First-principles data

DFT-r2SCAN predicts that the (100) surface of Hf2RuPdAs2 [I-42d] has a surface energy per unit area of 1.81 J m-2.
DFT-r2SCAN gives hexagonal AlN₃Zr₄ (101̄1) [P6₃/mmc] a surface energy per unit area of 2.00 J m-2.
DFT-r2SCAN gives cubic In₂Pt (211) [Fm3̄m] a surface energy per unit area of 1.09 J m-2.
r2SCAN+rVV10 predicts that tetragonal BrGdO (001) [P4/nmm] (Br-terminated, with Gd beneath) has a surface energy per unit area of 0.16 J m-2.
DFT-r2SCAN gives the (111) surface of ZrRu3C [Pm-3m] a surface energy per unit area of 2.67 J m-2.
DFT-r2SCAN predicts that orthorhombic CHfZr (001) [Imma] has a surface energy per unit area of 1.94 J m-2.
DFT-r2SCAN gives hexagonal B₂₂Ir₂Os₃V₉ (101̄0) [P6̄m2] a surface energy per unit area of 3.46 J m-2.
DFT-r2SCAN predicts that the (0001) surface of Ta2GeC [P63/mmc] has a surface energy per unit area of 2.27 J m-2.